DFT results

Task: estimate the r²SCAN result for CsSb(CO3)F2 (space group P21).
Answer: unit cell volume 302.2 Å³ and number of formula units Z 2

Task: estimate the PBEsol result for Li5PSe (space group P4/mmm, tetragonal).
Answer: unit-cell volume 104.1 Å³ and number of formula units Z 1